We ran PET-OMAD-S (machine-learned potential) on CaAg2S2 in I41/amd and found that its unit cell volume (20 atoms) is 412.4 Å³.